Compound & Symmetry & Functional & Unscreened free-electron (Drude) plasma energy [eV] & Smallest principal Drude plasma energy ħω_p [eV] & Lowest plasmon energy [eV] & Quasi-static Q_LSPR (−ε1/ε2) at 633 nm & αs (opaque sample) [%] & T_vis of a 10 nm film [%] \\
\hline
Al₅Ag₁₂Ba₂ & R-3m, rhombohedral & DFT (r2SCAN) & 3.94 & 3.77 & 8.84 & 0.80 & 30 & 31 \\